Computed values

formula, symmetry, case, theory, result
rhombohedral AgBiSn3Te5, R3m, temperature: 600, "PET-OMat, anharmonic (SCPH), on a structure that the potential relaxed and DFT didn't", "vibrational free energy F_vib at T = 600 K (SCPH, ML potential) -285.2 meV per atom; S_vib (600 K, SCPH, MLIP) 707 J/(mol K)"
Tl2Te3, C2/c, temperature: 600, "PET-OMAD, anharmonic (SCPH), on a structure that the potential relaxed and DFT didn't", "vibrational free energy F_vib at T = 600 K (SCPH, ML potential) -316.0 meV per atom; S_vib (600 K, SCPH, MLIP) 376.5 J/(mol K); onset temperature of phonon stability (SCPH, ML potential) 0.0 K"